We ran r²SCAN+rVV10 on Chevrel-phase Mo6NdS8 and found that its ρ is 5.91 g/cm^3, its energy relative to competing phases is -46 meV per atom and its density of states at the Fermi energy is 0.38 per eV per atom.
We ran r²SCAN+U on monoclinic PtCuO3 (space group C2/m, No. 12) and found that its ρ is 9.47 g/cm^3 and its energy relative to competing phases is -7 meV per atom.
We ran r²SCAN+U on trigonal CrO2 (space group P-31m, No. 162) and found that its ρ is 4.97 g/cm^3, its energy relative to competing phases is 85 meV per atom and its density of states at the Fermi energy is 0.22 per eV per atom. When CrO2 (tetragonal, P42/mnm) is measured, the density is 4.89 g/cm³ (298 K).
When Fe4Ni15Rh (space group P4/mmm) is calculated with r²SCAN, the ρ is 9.12 g/cm^3, the energy relative to competing phases is 12 meV per atom, the cohesive energy Ec is 4.79 eV/atom and the density of states at the Fermi energy is 0.77 per eV per atom.